First-principles data

r²SCAN, averaged at 300 K run on Tl2FeIF4 (P4/mmm, tetragonal) finished: mean hole mass = 0.61 mₑ
r²SCAN+rVV10, averaged at 300 K run on rubidium silver hafnium telluride RbAgHfTe3 (P2_1/m, monoclinic) finished: mean hole mass = 0.43 mₑ
r²SCAN+rVV10, averaged at 300 K run on Rb2SeCl6 (Fm-3m, cubic) finished: mean hole mass = 2.27 mₑ
r²SCAN, averaged at 300 K run on magnesium aluminum telluride MgAl2Te4 (R-3m, rhombohedral) finished: mean hole mass = 1.71 mₑ
r²SCAN+rVV10, averaged at 300 K run on K2AgPBr6 (Fm-3m) finished: mean hole mass = 0.32 mₑ
a calculation of effective masses (r²SCAN on HSE06's structure, without spin-orbit coupling) run on Tl2CdO2 (P-3m1) finished: mean hole mass = 0.73 mₑ, density-of-states mass of the electrons = 0.22 mₑ, electron mass in the lightest direction = 0.15 mₑ, electron mass in the heaviest direction = 0.28 mₑ, electrons' distance to the next band at their edge = 3.24 eV, density-of-states mass of the holes = 2.43 mₑ
r²SCAN+rVV10, averaged at 300 K run on rubidium dichloroiodide (Pnma, orthorhombic) finished: mean hole mass = 3.82 mₑ
r²SCAN, averaged at 300 K run on sodium strontium phosphide NaSrP (P-62m, hexagonal) finished: mean hole mass = 0.536 mₑ
r²SCAN, averaged at 300 K run on potassium iron palladium oxide KFePdO4 (P2/m, monoclinic) finished: mean hole mass = 1.628 mₑ
r²SCAN, averaged at 300 K run on cesium thallium chloride Cs3TlCl4 (Fmm2, orthorhombic) finished: mean hole mass = 1.25 mₑ
r²SCAN, averaged at 300 K run on gamma-lithium metaborate finished: mean hole mass = 1.85 mₑ
r²SCAN, averaged at 300 K run on calcium magnesium zinc nitride CaMgZnN2 (P3m1, trigonal) finished: mean hole mass = 0.87 mₑ